First-principles data

Formula	Symmetry	Case	Theory	Remark	Result
Cs2UF6	Immm	-	r²SCAN+U shifted to the HSE06 gap	-	threshold energy for direct absorption of 1 per micrometer 4.71 eV; computed energy difference ΔE (absorption onset minus band gap) 1.18 eV; threshold energy for direct absorption of 10 per micrometer 7.19 eV; α_dir(589 nm) 0.00 per μm; η_max of an ideal 0.5 μm thick solar cell (direct transitions only) 0.0 %
GaAlBAs3	P3m1	-	DFT-PBEsol	-	computed smallest direct gap 0.240 eV
hexagonal Zn (0001) on rock-salt MgO (100)	-	-	r²SCAN+rVV10	-	shortest distance across the interface 2.22 Å; interface dipole 1.21 eV
Pd₆Ag₅Ga	Immm	-	DFT (r2SCAN)	-	CIELAB lightness L* 82; CIELAB red-green coordinate a* 0.00; colour coordinate b* 6; C*_ab 6
Mo2Se3S	P3m1	S on Se's site, site 1a at 0 0 0.62, in the growth that favours it most	r²SCAN+rVV10 with HSE06 band edges	-	defect formation energy at mid-gap -0.03 eV
NbVO₄	C2/m	-	r²SCAN+U	-	average Bader charge of Nb 2.84 e; average Bader charge of V 2.01 e; average Bader charge of O -1.21 e
Cs₂RhBr₂Cl₄	I4/mmm	-	DFT (r2SCAN)	-	mean combined spin moment of each Rh atom and the polarization it induces 1 μB
ZrAu₂In	Pmmm	-	DFT-PBEsol	-	lowest zone-center optical phonon frequency (negative if imaginary) 56.55 cm-1
TaNbAs₄	Cm	+3% uniaxial strain along [001], other dimensions held	GAM	without LO-TO splitting	maximum zone-center phonon frequency (no LO-TO splitting) 260 cm-1
Ba₃BiSn₂O₉	P3̄m1	-	DFT (r2SCAN)	-	closest Sn–O contact distance 2.07 Å; closest Bi–O contact distance 2.18 Å; closest Ba–O contact distance 2.98 Å
MnTeO₃	Pnma	at 300 K	r²SCAN+U	-	phonon thermal conductivity 2.4 W/mK; lattice thermal conductivity without isotope scattering 2.4 W/mK; phonon thermal conductivity κ_ph in grains of size 100 nm 2.0 W/mK; phonon thermal diffusivity D_ph 0.92 mm²/s; volumetric specific heat at constant volume 2.57 MJ/(m³ K); anharmonic phonon linewidth as a percentage of phonon frequency (weighted by heat capacity) 4.4
La₆CoRu₂	P2₁/c	-	DFT (r2SCAN)	-	Drude plasma energy ħΩ_p 1.97 eV; RMS Fermi velocity 2.32 ×10⁵ m/s; ρ_0λ product 32.0 ×10⁻¹⁶ Ω m²; minimum plasma frequency 1.76 eV; plasma frequency along the direction where it is highest 2.14 eV; resistivity–mean free path product along the best axis 28.0 ×10⁻¹⁶ Ω m²